- S3V [P21/m], at a temperature of 300 K: r²SCAN+rVV10 median speed (heat carriers along the best direction) 2.9 km/s, median lifetime (heat carriers along the best direction) 7.4 ps
- Cl6Ge2NaTl [C2/c]: r²SCAN+rVV10 energy above hull 37 meV/atom, cohesive energy 3.18 eV/atom, density 3.46 g/cm³, formation energy with spin-orbit coupling -1.211 eV/atom
- Ce2CuO2Se2 [P42/nmc]: r2SCAN magnetisation 0.090 T, spin polarisation at Fermi level 100 %
- Ag2Al13 [P-1]: r2SCAN colour CIELAB (L*) 93, colour CIELAB (a*) 0.00, colour CIELAB (b*) -1, colour CIELAB (C*) 1
- H6MgSr2 [P-3m1]: r2SCAN formation energy -0.54 eV/atom
- BaAsN [C2/m]: r²SCAN+rVV10 formation energy -0.82 eV/atom
- CaPb2Te3 [C2/c]: r2SCAN (remark: doubtful) hole mass (harmonic mean over directions) 0.225 m_e
- Co3Nb2Zn [P63/mmc]: r2SCAN states at the Fermi level per eV per atom of its element (Nb 4d) 1.00, states at the Fermi level per eV per atom of its element (Co 3d) 0.91, states at the Fermi level per eV per atom of its element (Zn 3d) 0.025